First-principles data

- orthorhombic ScCo₂SiC (space group No. 63): DFT (r2SCAN) (remark: metallic, and in good metals electrons carry most of the heat) K/G 2.11, longitudinal speed of sound 7.50 km/s, sound velocity v_T (shear mode) 4.04 km/s, mean sound speed 4.51 km/s, Debye temperature 589 K, κ_min 1.7 W/(m·K)
- monoclinic Ba₂IrF₈ (space group No. 12): DFT (r2SCAN) energy above the hull (EAH) 49 meV/atom, cohesive energy 4.73 eV/atom, mass density 5.16 g/cm^3, heat of formation with spin-orbit effects included -3.097 eV/atom
- Zn2MnPd2O8 (space group C2/m): DFT (r2SCAN) K/G 4.79, longitudinal speed of sound 5.61 km/s, sound velocity v_T (shear mode) 2.27 km/s, mean sound speed 2.57 km/s, Debye temperature 345 K, κ_min 1.1 W/(m·K)
- glassy Ge₁₉Te₇₂S₉: r2SCAN with HSE06's shift (remark: a learned potential made the glass; this method failed a lab check: Tauc gap, between like materials) calculated Tauc bandgap E_g 0.765 eV
- orthorhombic Rb₂PdPtO₄ (space group No. 38): SevenNet-0 (machine-learned potential) wavenumber of the lowest-lying optical phonon at the Brillouin zone centre (negative if imaginary) 58.11 1/cm
- RhNiP (space group P4/nmm), Au substituting for Ni, 1 in 8: DFT (LDA) (remark: doubtful: it includes the strain energy of another functional's geometry) substitution energy E_sub 3.26 eV
- monoclinic Ba₄SnSiO₈ (space group No. 6): DFT-PBEsol ΔE_f -2.61 eV/atom
- α-lithium gallium oxide, at a temperature of 300 K: DFT (r2SCAN) median heat-carrier speed in the most thermally conductive direction 3.5 km/s, median phonon scattering time for heat-carrying modes in the direction of best heat conduction 3.2 ps